Simulation summary

tetragonal HfPd₂Bi in P4/mmm / r²SCAN / small-sphere absorption in water over the 400–700 nm range 14 μm²/μm³ / small-sphere absorption in water over the 700–1350 nm range 4.8 μm²/μm³
tetragonal SrIr₂Al₉ in I4₁/amd / r²SCAN / atomic volume 17 Å3/atom
orthorhombic ordered Cd₀.₇₅Zn₀.₂₅S₀.₅Te₀.₅ in Pmm2 / PET-MAD-S 1.6 (machine-learned potential) / lowest ω_opt(Γ) (< 0 if imaginary) 30.67 cm-1